Simulation summary

WNi9Ge2 [P4/mmm]
functional: r2SCAN
partial DOS of W 5d states at EF per eV and W atom: 1.82
partial DOS of Ni 3d states at EF per eV and Ni atom: 0.70
partial DOS of Ge 4s states at EF per eV and Ge atom: 0.013
partial DOS of Ge 4p states at EF per eV and Ge atom: 0.48